- NaCl-type thallium monoiodide: LDA cell volume V 305.1 Å³, number of formula units Z 4
- Na3MnSnP3 (space group P-4m2): r²SCAN volume of the unit cell 340.3 Å³, number of formula units Z 2
- PdPtF₆ (space group R-3): r²SCAN unit-cell volume (hexagonal axes, 24 atoms) 317.9 Å³
- Ba(SH)I (space group P6₃mc): r2SCAN+rVV10 cell volume V (8 atoms) 265.0 Å³
- DyIr₃B₂ (space group P6/mmm): PET-OMat-S (machine-learned potential) volume of the unit cell 81.24 Å³, number of formula units Z 1
- CoAl₃ (space group P6₃/mmc): r2SCAN+rVV10 cell volume V 109.5 Å³, number of atoms in the cell 8, volume per atom 13.69 Å³
- Hg₂Cd₄Se₃Te₃ (space group P3m1): PET-MAD-S 1.6 (machine-learned potential) unit-cell volume (12 atoms) 386.1 Å³
- red bronze KMo3O9 (space group C2/m): r2SCAN+rVV10 cell volume V 686.9 Å³, number of formula units Z 4, volume per atom 13.21 Å³
- Ba₃RuP₃ (space group P-1): r²SCAN volume of the unit cell (Z = 8) 1601 Å³
- ordered Ge₀.₇₅Si₀.₂₅ (space group R3m): PET-MAD-S 1.6 (machine-learned potential) cell volume V (hexagonal axes) 265.5 Å³, number of atoms in the cell 12, volume per atom 22.13 Å³
- ordered Sn₀.₅Ge₃.₅Hf₃ (space group C2/m): PET-OMat-S (machine-learned potential) (remark: doubtful: it relaxed to a cell whose proportions differ from the given one's by over 8%) volume of the conventional unit cell 544.7 Å³, number of atoms in the cell 28
- GaAl₂N₃ (space group P6₃mc): GGA-PBEsol unit cell volume 129.3 Å³, number of formula units Z 2
- Rb5AgTe3 (space group P-62m): GGA-PBEsol conventional cell volume 425.9 Å³, number of atoms in the cell 9
- CuCrO4 (space group Pnma): r2SCAN+rVV10 unit cell volume 282.0 Å³, number of atoms in the cell 24, volume per atom 11.75 Å³
- Dy3Pd2Ga9 (space group Immm): r²SCAN volume of the conventional unit cell 499.2 Å³, number of formula units Z 2, volume per atom 17.83 Å³
- antiperovskite La₃InN: GGA-PBE unit-cell volume (5 atoms) 136.0 Å³, volume per atom 27.19 Å³
- MgPd₅Au₆ (space group P-3m1): r²SCAN cell volume V 195.2 Å³, number of atoms in the cell 12
- SrPt₂GeSi (space group P4/nmm): PET-MAD-S 1.6 (machine-learned potential) volume of the conventional unit cell 190.7 Å³, number of atoms in the cell 10
- Ga₂S₂Te (space group I4₁md): AM05 unit-cell volume 514.5 Å³, number of formula units Z 4
- NbAl (space group Cmme): optB86b-vdW (remark: doubtful: it relaxed to a cell whose proportions differ from the given one's by over 8%) unit cell volume (Z = 4) 136.6 Å³, volume per atom 17.07 Å³
- Ni5Ge3 (space group C2/c): r²SCAN unit cell volume 387.6 Å³, number of formula units Z 4
- Ag₃AlSn (space group P2₁/m): r²SCAN cell volume V (Z = 2) 186.1 Å³
- Ba₂NbO₃N (space group Cmcm): r²SCAN unit cell volume (Z = 4) 457.5 Å³
- NiFe (space group P-6m2): PET-OMat-S (machine-learned potential) cell volume V (Z = 1) 20.76 Å³